According to r2SCAN, LaTi2Ni [P4/mmm] has an out-of-plane (c-axis) ρλ product of 11.17 10⁻¹⁶ Ω m².
At the r²SCAN+rVV10 level, NbRb2Cl5F [I4mm] shows an energy above hull (E_hull) of 7 meV atom⁻¹, an atomization energy per atom of 3.99 eV atom⁻¹ and a density of 3.18 g/cm³.
At the PBEsol level, InSc3Ag2 [P4/mmm] shows a lowest optical-branch frequency at the BZ center (negative for an imaginary mode) of 77.43 cm-1.
According to HSE06, CuBa2O2F [R-3m] has a theoretical band gap of 3.85 eV.
At the r2SCAN level, PdCo2Y3 [P4/mmm] shows an elastic stiffness constant C11 of 154 GPa, an elastic stiffness constant C12 of 48.1 GPa, an elastic stiffness constant C13 of 46.9 GPa, an elastic stiffness constant C33 of 154 GPa, an elastic stiffness constant C44 of 39.7 GPa and an elastic stiffness constant C66 of 46.8 GPa.
At the r2SCAN level, Fe5MoHf6 [Cmmm] shows a net magnetization of 0.17 μ_B/atom.
According to r²SCAN+rVV10, the (100) face of Ga3Ba12O4 [Im-3] has a surface energy per unit area of 0.55 J/m².
According to r²SCAN+rVV10, Hf2MgCs2Te6 [C2/m] has a Vzz(Cs) of -10.2 ×10²¹ V/m², an EFG asymmetry parameter η at the Cs site of 0.07, a magnitude of CQ(Cs) of 0.842 MHz, a highest-frequency Cs NQR line of 0.180 MHz, a Vzz(Mg) of -0.33 ×10²¹ V/m² and an EFG asymmetry parameter η at the Mg site of 0.60.
According to r²SCAN+rVV10, PtNi2S6 [C2/m] has a root-mean-square displacement of nickel atoms along a at 298 K of 0.095 Å, an rms displacement of Ni along the b axis at 298 K of 0.070 Å, a r.m.s. amplitude of thermal vibration of Ni along the c-axis at T = 298 K of 0.080 Å, a root-mean-square displacement of platinum atoms along a at 298 K of 0.090 Å, an rms displacement of Pt along the b axis at 298 K of 0.062 Å and a r.m.s. amplitude of thermal vibration of Pt along the c-axis at T = 298 K of 0.079 Å.
According to r2SCAN, ordered Sr1.5Ca0.5CuO3 [Cm] has a MFA critical temperature Tc of 470 K, a Curie–Weiss temperature of -353 K, a width of the magnon spectrum of 494 meV and a fastest spin-wave speed of 280 km/s.
According to PET-MAD-S 1.6 (machine-learned potential), PbTi7 [I4/mmm] has an atomic volume of 18.2 Å³ per atom.
At the r²SCAN+rVV10 level, TiPbSc2O6 [R3] (+2.4% biaxial strain parallel to (0001)) shows an atomic volume of 12.7 Å³ per atom.